DFT results

* KAsF6 (R-3): r²SCAN formation energy -2.6 eV/atom
* V2W4Mo3 (P-3m1): r²SCAN formation energy -0.1 eV/atom
* Na2CuMnF8 (C2/m): r²SCAN+U formation energy -2.6 eV/atom
* monoclinic YCuF₅ (C2/c): r²SCAN+U formation energy -3.3 eV/atom
* trigonal YAgSe₂ (P-3m1): r²SCAN+SOC (remark: doubtful: it includes the strain energy of another functional's geometry) formation energy -1.4 eV/atom
* orthorhombic Mn₅As (Cmmm): r²SCAN formation energy -0.1 eV/atom
* tetragonal Li₂UPuN₄ (I-4m2): r²SCAN formation energy -1.3 eV/atom
* ScAg2Al (P63/mmc): r²SCAN formation energy -0.3 eV/atom
* Mn2IrCuSb2 (I-42d): r²SCAN formation energy -0.3 eV/atom
* rhombohedral CsTlAg₂F₆ (R3): r²SCAN formation energy -1.9 eV/atom
* orthorhombic Cs₄ZnBi₂ (C222₁): r²SCAN+rVV10 formation energy -0.5 eV/atom
* RaReF6 (R-3m): r²SCAN formation energy -3.1 eV/atom